DFT results

When FrSbBrF3 (#2) is calculated with r2SCAN, the highest phonon frequency ω_max is 559 1/cm, the highest LO phonon frequency at Γ is 559 1/cm, the average phonon wavenumber is 175 1/cm, the Debye temperature from the mean phonon frequency is 335 K, the largest phonon band gap is 185 1/cm and the E_ZPE is 32.5 meV per atom.

When AlAu2La (#166) is calculated with mBEEF, the heat of formation is -0.9 eV/atom.